DFT results

| compound | symmetry | method | remark | result |
|---|---|---|---|---|
| Cu2AgIn3 | R-3m | DFT (r2SCAN) | - | total spin moment 0.00 μB/formula unit |
| MnGe2SSe2 | Imm2 | DFT (PBEsol) | another spin order may be lower | magnetic moment 4.96 μB per formula unit |
| Sc2TiZnN | P4/mmm, no. 123 | DFT (r2SCAN) | - | magnetic moment 0.00 μB per formula unit |
| K4TiMn2As4 | I-42m, no. 121 | r2SCANh | - | total magnetic moment per formula unit 0.00 μB |
| La6MgGa2 | Immm, no. 71 | DFT (r2SCAN) | - | total magnetic moment per formula unit 0.61 μB |
| Heusler Co2MnSb | Fm-3m, no. 225 | WC | - | net magnetic moment 5.98 μB/formula unit |
| CrRh2Pt | C2/m, no. 12 | DFT (r2SCAN) | another spin order may be lower | total magnetic moment 1.99 μB/formula unit |
| Mn2SbI | P-6m2, no. 187 | r2SCAN+rVV10 | - | net moment per formula unit 0.00 μB |
| Rb3EuO3 | C2/m, no. 12 | DFT (r2SCAN) | the magnetic order is undecided | net moment per formula unit 6.00 μB |
| H6FeO3F3 | R3m, no. 160 | LDA+U | not the ground state | magnetic moment 5.00 μB/formula unit |
| La2Si3 | Imm2, no. 44 | r2SCAN+rVV10 | - | total spin moment 0.00 μB/formula unit |
| Cu6ZnAl6 | Immm, no. 71 | DFT (r2SCAN) | - | total magnetic moment 0.00 μB per formula unit |